{"formula": "CuGaGeSiAs2P2", "sg": "No. 1", "xc": "MPB, on r2SCAN with the gap of HSE06", "minimum pitch between two waveguides at 1550 nm [nm]": 956}